DFT results

With HSE06, we obtain for the lithium–scandium complex (Li_Ga–Sc_Ga) in wurtzite gallium nitride [P6₃mc, #186] a transition level above valence band (+1/0) of 0.04 eV, a transition level below conduction band (+1/0) of 3.15 eV, a transition level above valence band (0/-1) of 0.61 eV, a transition level below conduction band (0/-1) of 2.59 eV, a transition level above valence band (-1/-2) of 1.13 eV and a transition level below conduction band (-1/-2) of 2.07 eV.

With r²SCAN, we obtain for the boron–hydrogen complex (B_Si–Hᵢ) in 4H-silicon carbide (remark: at or just beyond a band edge in HSE06) a transition level above valence band (-1/-2) of 2.81 eV.

With HSE06, we obtain for molybdenum incorporated on the vanadium sublattice (Mo_V) in indium vanadate-III (remark: further charges may be stable) a transition level above valence band (+1/0) of 3.97 eV and a transition level below conduction band (+1/0) of 0.74 eV.

With HSE06, we obtain for aluminum incorporated on the silicon sublattice (Al_Si) in orthorhombic bismuth metasilicate [Cmc2₁, #36] (remark: further charges may be stable) a transition level above valence band (+1/0) of 0.05 eV, a transition level below conduction band (+1/0) of 3.97 eV, a transition level above valence band (0/-1) of 0.40 eV and a transition level below conduction band (0/-1) of 3.63 eV.

With r2SCAN with HSE06 band edges, we obtain for europium incorporated on the zirconium sublattice (Eu_Zr) in Zr₅Ti₇O₂₄ [Pc, #7] (site at 0.78 0.25 0.72, multiplicity 2, Wyckoff letter a) (remark: further charges may be stable) a transition level above valence band (+2/+1) of 0.82 eV, a transition level below conduction band (+2/+1) of 4.02 eV, a transition level above valence band (+1/0) of 0.83 eV, a transition level below conduction band (+1/0) of 4.00 eV, a transition level above valence band (0/-1) of 0.92 eV and a transition level below conduction band (0/-1) of 3.92 eV.

Calculations on niobium incorporated on the silicon sublattice (Nb_Si) in ordered ZnSiAs₀.₅P₁.₅ [C2, #5] with HSE06 yield a transition level above valence band (+1/0) of 0.54 eV, a transition level below conduction band (+1/0) of 1.36 eV, a transition level above valence band (0/-1) of 1.42 eV and a transition level below conduction band (0/-1) of 0.48 eV.

With r²SCAN, we obtain for an oxygen vacancy defect (Vac_O) in monoclinic hafnium oxide [P2₁/c, #14] a transition level above valence band (+2/+1) of 2.85 eV, a transition level above valence band (+1/0) of 3.30 eV, a transition level above valence band (0/-1) of 4.47 eV and a transition level above valence band (-1/-2) of 4.76 eV.

Calculations on interstitial H in YInO3 [P63cm] with HSE06 yield a transition level above valence band (+1/-1) of 3.40 eV and a transition level below conduction band (+1/-1) of 0.18 eV.

With r2SCAN with HSE06 band edges, we obtain for aluminum incorporated on the tin sublattice (Al_Sn) in ordered Sn₀.₇₅Ge₀.₂₅O₂ [Immm, #71] (Wyckoff 4f, x = 0.25, y = 0.5, z = 0) a transition level above valence band (0/-1) of 1.01 eV and a transition level below conduction band (0/-1) of 1.86 eV.

Calculations on the hydrogen interstitial (Hᵢ) in luzonite-type In₀.₂₅Ga₀.₇₅P with HSE06 yield a transition level above valence band (+1/-1) of 1.37 eV and a transition level below conduction band (+1/-1) of 0.67 eV.

Calculations on Cl on O's site in In2Ge2O7 [Fd-3m] (site 48f at 0.42 0.12 0.12) with r2SCAN with HSE06 band edges (remark: further charges may be stable) yield a transition level above valence band (+1/0) of 3.08 eV and a transition level below conduction band (+1/0) of 0.01 eV.

Calculations on Te on Sb's site in K2AgSb [Cmcm] with HSE06 yield a transition level above valence band (+1/0) of 1.64 eV and a transition level below conduction band (+1/0) of 0.05 eV.

Calculations on the hydrogen interstitial (Hᵢ) in CuGaTeSe [Cc, #9] with HSE06 yield a transition level above valence band (+1/-1) of 0.69 eV and a transition level below conduction band (+1/-1) of 0.67 eV.

With r2SCAN+rVV10 with HSE06 band edges, we obtain for iron incorporated on the calcium sublattice (Fe_Ca) in ordered Sr₀.₅Ca₀.₅Te₀.₅Se₀.₅ [R3m, #160] a transition level above valence band (+1/0) of 0.49 eV, a transition level below conduction band (+1/0) of 1.92 eV, a transition level above valence band (0/-1) of 1.74 eV and a transition level below conduction band (0/-1) of 0.67 eV.

Calculations on cadmium incorporated on the aluminum site (Cd_Al) in a-O₀.₆Al₀.₄ (mean across sites) with HSE06 (remark: this method failed its lab check; a learned potential made the glass) yield a transition level above valence band (0/-1) of 1.18 eV and a transition level below conduction band (0/-1) of 4.29 eV.

Calculations on the hydrogen interstitial (Hᵢ) in Zn₂GaO₂N [Cmc2₁, #36] with r2SCAN with HSE06 band edges yield a transition level above valence band (+1/0) of 2.61 eV and a transition level below conduction band (+1/0) of 0.03 eV.

Calculations on O vacancy in amorphous SnO2 (mean over sites) with r²SCAN (remark: the same calculation in HSE06 failed its lab check; a learned potential made the glass; only 1 of 6 sites gave a value) yield a transition level above valence band (0/-2) of 2.23 eV.

Calculations on the silicon–oxygen complex (Si_Hf–Oᵢ) in ordered Hf₀.₅Zr₀.₅O₂ [Pc, #7] (chemically ordered alloy) with PBE0 yield a transition level above valence band (+2/0) of 1.64 eV and a transition level above valence band (0/-2) of 2.67 eV.

Calculations on selenium on the silicon site (Se_Si) in silicon diselenide [I4̄2d, #122] with r2SCAN+rVV10 with HSE06 band edges yield a transition level above valence band (+2/+1) of 0.27 eV, a transition level below conduction band (+2/+1) of 3.00 eV, a transition level above valence band (+1/0) of 0.58 eV, a transition level below conduction band (+1/0) of 2.70 eV, a transition level above valence band (0/-1) of 1.80 eV and a transition level below conduction band (0/-1) of 1.47 eV.

Calculations on hafnium incorporated on the lutetium sublattice (Hf_Lu) in Lu₄Zr₃O₁₂ [P1, #1] (site at 0 0 0, multiplicity 1, Wyckoff letter a) with HSE06 yield a transition level above valence band (+1/-1) of 5.18 eV and a transition level below conduction band (+1/-1) of 0.77 eV.

With HSE06, we obtain for nitrogen incorporated on the selenium sublattice (N_Se) in Ca₂Bi₂Se₅ [P3̄m1, #164] (2d site at (1/3, 2/3, 0.41)) a transition level above valence band (0/-1) of 0.01 eV and a transition level below conduction band (0/-1) of 1.43 eV.

With DD-RSH-CAM, we obtain for an oxygen vacancy defect (Vac_O) in calcium indate [Fd3̄m, #227] (remark: further charges may be stable) a transition level above valence band (+2/+1) of 3.20 eV, a transition level below conduction band (+2/+1) of 1.74 eV, a transition level above valence band (+1/0) of 3.76 eV and a transition level below conduction band (+1/0) of 1.19 eV.

Calculations on potassium incorporated on the barium sublattice (K_Ba) in BaCu₂Se₂ [Pnma, #62] with r2SCAN with HSE06 band edges yield a transition level above valence band (0/-1) of 0.03 eV and a transition level below conduction band (0/-1) of 1.66 eV.

Calculations on the lithium interstitial (Liᵢ) in magnesium sulfide [R3m, #160] with r2SCAN with HSE06 band edges yield a transition level above valence band (+1/0) of 4.43 eV and a transition level below conduction band (+1/0) of 0.10 eV.